Calculated properties

Crystal  Space group  System  observed  Functional  Result
orthorhombic RbF3  P2_12_12_1  -  -  r2SCAN  energy above the hull (EAH) 0.0 meV/atom; atomisation energy per atom 2.41 eV atom⁻¹; crystal density 3.28 g cm⁻³
orthorhombic Mg7Cu17O24  Pmm2  -  -  r2SCAN+U  energy above the hull (EAH) 27 meV/atom; crystal density 5.70 g cm⁻³
orthorhombic GaScNiO4  Imma  at 300 K  -  r2SCAN+U  lattice thermal conductivity κL 29 W/(m·K); isotope-pure lattice thermal conductivity (LTC) 29 W/(m·K); lattice thermal conductivity including grain-boundary scattering (100 nm grains) 12 W/(m·K); thermal diffusivity α (lattice only) 9.9 mm²/s; volumetric heat capacity at constant volume 2.90 MJ/(m³ K); heat-capacity-weighted anharmonic phonon linewidth as a percentage of frequency 1.1
tetragonal EuPbTe2  P4/mmm  -  -  r2SCAN+rVV10 shifted to the HSE06 gap  calculated E_onset − Eg 0.21 eV; direct-transition absorption onset at α = 10 × 10⁴ cm⁻¹ 1.69 eV; coefficient of direct absorption for 589 nm light 20 per μm; limiting efficiency of a 0.5-micrometre-thick solar cell based on the direct absorption spectrum 26.8 %
L21 SnHfPd2  -  -  -  r2SCAN  magnetic moment per atom 0.00 Bohr magnetons per atom
orthorhombic PtCs2Po2  Immm  -  -  r2SCAN + spin-orbit coupling  spin splitting ΔEVB 0.00 meV; valence-band spin-splitting coefficient α 0.00 eV Å; energy separation of the spin-split conduction bands 0.00 meV; conduction band spin splitting parameter αc 0.00 eV Å
MnS  P63/mmc  (10-11) surface  -  r2SCAN+U  E_surf 0.71 J m-2
rock-salt AgBr  -  -  formation enthalpy -100.4 kJ/mol, or -0.5203 eV/atom (bromargyrite, 298 K)  r2SCAN+D3  enthalpy of formation -0.43 eV atom⁻¹
F-43m AlP(110) on F-43m SiC(110)  -  -  -  r2SCAN+rVV10 with HSE06 band edges  valence band step from the substrate to the film 0.193 eV; conduction band step from the substrate to the film 0.235 eV
PdGa7  Fm-3m  -  -  PET-OMAD-S (machine-learned potential)  minimum optical phonon frequency ω_min at the Γ point (imaginary modes negative) -42.37 cm-1
YAgGa  Imm2  -  -  r2SCAN  second-order elastic constant C11 164 GPa; second-order elastic constant C12 41.2 GPa; second-order elastic constant C13 63.9 GPa; second-order elastic constant C22 136 GPa; second-order elastic constant C23 47.5 GPa; second-order elastic constant C33 154 GPa
tetragonal ZnNi4  I4/m  (1 1 0) face, 11.8 Å film  -  PBEsol  electron work function 4.61 eV